We ran DFT (r2SCAN) on the (0001) surface of Ba2Pd3Ag14 (space group R-3m) and found that its surface energy is 0.93 J/m².